Simulation summary

crystal & symmetry & functional & formation enthalpy [eV atom⁻¹] \\
\hline
LuAgOTe & P4/nmm & r²SCAN & -1.95 \\